Simulation summary

crystal; space group; theory; result
monoclinic CsSnCl3; P21/c; r2SCAN+rVV10; "rms displacement along one axis at 0 K (Cs) 0.054 Å; rms displacement along one axis at 0 K (Sn) 0.050 Å; rms displacement along one axis at 0 K (Cl) 0.071 Å"
K5CuPoO2; P4/mmm, #123; r2SCAN+rVV10; "rms displacement along one axis at 0 K (K) 0.065 Å; rms displacement along one axis at 0 K (Cu) 0.049 Å; rms displacement along one axis at 0 K (Po) 0.041 Å; rms displacement along one axis at 0 K (O) 0.068 Å"